Computed values

ordered Sn0.875Si0.125 in Cm, monoclinic | r2SCAN meta-GGA | conventional cell volume: 530.3 Å³ | number of atoms in the cell: 16
InGaAsSb in Pmm2 | MACE-MPA-0 (machine-learned potential) | unit cell volume (4 atoms): 119.2 Å³
Co5Ge in Cmmm | DFT (PBEsol) | unit cell volume (12 atoms): 128.4 Å³
Nb2Co in I4/mcm, tetragonal | PET-OMat-S (machine-learned potential) | conventional cell volume (12 atoms): 188.3 Å³ | volume per atom: 15.69 Å³
Ba3BeN2Se in P4/mmm, tetragonal | mBEEF | unit cell volume: 181.1 Å³ | number of atoms in the cell: 7
Ir5Ag in P4/mmm | MACE-MPA-0 (machine-learned potential) | unit cell volume: 89.58 Å³ | number of formula units Z: 1
K4PdAu5 in C2/m, monoclinic | r2SCAN meta-GGA | conventional cell volume (20 atoms): 533.2 Å³ | volume per atom: 26.66 Å³
Fe2B in I4/mcm, tetragonal | DFT (PBEsol) | volume of the conventional unit cell: 103.4 Å³ | number of atoms in the cell: 12 | volume per atom: 8.621 Å³
L12 AuCu3 in Pm-3m, cubic | HISS | unit cell volume (Z = 1): 53.54 Å³ | volume per atom: 13.39 Å³
C10H10O4 in P-1, triclinic | r2SCAN+rVV10 | cell volume (Z = 2): 449.8 Å³ | volume per atom: 9.370 Å³
YSi5 in P-4m2, tetragonal | r2SCAN meta-GGA | cell volume V: 117.9 Å³ | number of formula units Z: 1
Sn2SSe in Amm2, orthorhombic | r2SCAN+rVV10 | cell volume: 202.1 Å³ | number of formula units Z: 2
Nd2Co12As3P4 in P-6 | DFT (PBE) | volume of the conventional unit cell (21 atoms): 273.6 Å³
B2SbP in P-4m2 | DFT-LDA | cell volume V (4 atoms): 56.67 Å³
CsLi2BiBr6 in R-3, rhombohedral | r2SCAN meta-GGA | unit cell volume (hexagonal axes, Z = 3): 1121 Å³ | volume per atom: 37.35 Å³
W3TiSi8 in P4/mmm, tetragonal | DFT (PBEsol) | cell volume: 161.5 Å³ | number of formula units Z: 1
NaGaSi in P63/mmc | DFT-LDA | cell volume: 129.5 Å³ | number of atoms in the cell: 6
NiPt in R-3m, rhombohedral | EAM (force field) | cell volume (hexagonal axes, 6 atoms): 75.93 Å³
LiMg2CoO4 in Cmmm, orthorhombic | r2SCAN+rVV10 | conventional cell volume: 137.0 Å³ | number of atoms in the cell: 16
BaCaPdAg in C2, monoclinic | vdW-DF | unit cell volume: 244.4 Å³ | number of atoms in the cell: 8
Eu2(CO3)2(C2O4)·2H2O in Amm2, orthorhombic | r2SCAN meta-GGA | cell volume (44 atoms): 590.0 Å³ | volume per atom: 13.41 Å³
Ca6PuO8 in Fm-3m | r2SCAN meta-GGA | unit cell volume: 898.2 Å³ | number of formula units Z: 4 | volume per atom: 14.97 Å³
Ba in I4/mmm | PET-MAD-S 1.6 (machine-learned potential) | volume of the conventional unit cell (2 atoms): 125.9 Å³
Ti2WNi in P4/mmm, tetragonal | DFT (PBEsol) | unit cell volume (4 atoms): 57.53 Å³